We ran PBEsol on HSE06 bands on electrons as charge carriers in tetragonal rutile tin dioxide and found that its 300 K charge-carrier drift mobility parallel to the a-axis is 340 cm²/(V s) and its carrier drift mobility in the c direction at room temperature is 490 cm²/(V s).
We ran PBEsol on HSE06 bands + SOC on electrons as charge carriers in chalcopyrite zinc germanium phosphide (I-42d, #122) (remark: The power factor isn't converged with the carriers' mesh of wavevectors) and found that its drift mobility at room temperature is 430 cm²/(V s), its density-of-states-weighted mobility at room temperature is 430 cm²/(V s), its D(300 K) is 11 cm²/s, its τ_m(300 K) is 94 fs and its conductivity effective mass at room temperature is 0.39 m₀.